We ran r2SCAN+D4 on LaSb3S6 (space group Pc, no. 7) and found that its ionisation energy of a hydrogen-like donor is 4.8 meV, its effective Bohr radius of a hydrogenic donor is 31.9 Å, its hydrogenic acceptor binding energy is 9.9 meV, its effective Bohr radius of a hydrogenic acceptor is 15.2 Å and its ε_static (point-charge screening) is 50.3.